Simulation summary

According to HSE06 + SOC, hole transport in zirconium(IV) sulfide (space group R-3m) has a maximum power factor per unit relaxation time (PF/τ) at 300 K of 11 ×10¹⁰ W/(m K² s), a maximum power factor per unit relaxation time (PF/τ) at 600 K of 28 ×10¹⁰ W/(m K² s) and a maximum power factor per unit relaxation time (PF/τ) at 900 K of 49 ×10¹⁰ W/(m K² s). According to RPBE, Rh3Si4 (011) (space group Pnma) (remark: on (011), next to Rh) has an activation barrier E_a for dissociating gaseous H2 on the surface, calculated with the RPBE functional of 0.47 eV, a H2 dissociation TS energy (RPBE) of 0.47 eV and a RPBE energy of H2 fragments coadsorbed on neighboring sites of 0.41 eV. According to PET-OMat-S (machine-learned potential), Ag4SiGeS6 (space group P1) has a V/N of 22.3 A^3/atom. At the Boltzmann equation in r2SCAN+rVV10 level, Sc2TeS2 (space group Immm) shows a proportion of κ_L due to wave-like phonon tunnelling at 300 K (Boltzmann equation, r2SCAN) of 2.42 %, a κ_L anisotropy (max/min) at 300 K from the r²SCAN phonon BTE of 1.59, a worst-direction phonon thermal conductivity k_ph at 300 K (Boltzmann transport, r2SCAN) of 5.02 W/(m·K), an average frequency-normalised phonon linewidth at 300 K (Boltzmann transport, r2SCAN) of 3.36 %, an isotropic average of the lattice thermal conductivity tensor at 300 K (Boltzmann transport, r2SCAN meta-GGA) of 6.59 W/(m·K) and a direction-averaged lattice thermal conductivity κ_L for 20 nm grains at 300 K from dispersion-corrected r2SCAN of 2.87 W/(m·K). At the r2SCAN level, V3C (space group Cmcm) shows an enthalpy of formation of -0.43 eV atom⁻¹. At the HSE06 level, BiAg3Cl7 (space group Cm) shows a calculated minimum direct energy gap of 0.65 eV. At the r2SCAN level, Al5TiZr6 (space group Immm) shows a plasma frequency of 2.16 eV, a r.m.s. Fermi speed of 2.28 ×10⁵ m/s, a ρ·λ of 25.8 ×10⁻¹⁶ Ω m², a ħω_p,min of 1.77 eV, a maximum plasma frequency of 2.43 eV and a resistivity scaling figure of merit ρλ for the best axis of 21.5 ×10⁻¹⁶ Ω m². According to HSE06, HgCu2GeSe2Te2 (space group Fmm2) (+0.8% isotropic strain within the (010) plane) has a strain energy per atom of 1.027 meV atom⁻¹ and an avg. in-plane stress (+ = tension) of 0.786 GPa. According to r2SCAN with HSE06 band edges, a Sr dopant on a Rb site in Mg3Rb4H10 (space group Cmce) (at (0, 0.04, 0.36), Wyckoff 8f, μ_i from equilibrium with the crystal's decomposition phases) (remark: further charges may be stable) has a charge-state +1 formation energy (E_F at the VB maximum) of -2.48 eV. According to r2SCAN+rVV10, a Cu2MgSiS4 (010) [Pmn21]/InGaSb2 (100) [P-4m2] [zincblende (110)] stack has a work of separation (WoS) of 0.56 J m-2, a closest atomic contact across the interface of 2.59 angstrom and an interface dipole potential of 0.13 eV. According to r2SCAN, BaLa2O4 (space group Pnma) has a ratio of bulk modulus to shear modulus of 2.08, a speed of longitudinal sound waves of 4.77 km s⁻¹, a v_t of 2.58 km s⁻¹, an average speed of sound of 2.88 km s⁻¹, a Debye temperature (Θ_D) of 328 K and a theoretical minimum κ_L of 0.81 W/(m·K). According to r2SCAN with HSE06 band edges, a Pr dopant on a Bi site in alpha-bismuth(III) arsenate (growth conditions most conducive to defect formation) has a formation energy for E_F in the middle of the band gap of 0.02 eV.